Crystal  Space group  Method  Remark  Result  measured
Sr<sub>3</sub>Sc<sub>4</sub>O<sub>9</sub>  R3  DFT-r2SCAN  signs depend on the cell's orientation  frequency-doubling coefficient d<sub>11</sub> -0.82 pm/V; frequency-doubling coefficient d<sub>33</sub> 0.75 pm/V; frequency-doubling coefficient d<sub>22</sub> -0.30 pm/V; frequency-doubling coefficient d<sub>31</sub> -0.29 pm/V  -
La2Ti2O7  Cmc21  DFT-HSE06  -  theoretical bandgap 4.4 eV  La2Ti2O7 (monoclinic perovskite, P21): band gap 3.8 eV
Sc3Cu2Cd  P4/mmm  DFT-r2SCAN  -  imaginary part of the interband dielectric function at 3 eV 8.6; imaginary part of the interband dielectric function at 5 eV 9.1  -
Ti<sub>2</sub>GeSi<sub>3</sub>  Pmmn  DFT-r2SCAN  -  V/N 15 Å^3/atom  -